Calculated properties

At the r2SCAN meta-GGA level, BaSrHfSnO6 (P42/m) shows a unit cell volume (20 atoms) of 278.2 Å³. According to r2SCAN meta-GGA, CaNi2Ir3 (P6/mmm) has a unit cell volume of 94.14 Å³ and a number of atoms in the cell of 6.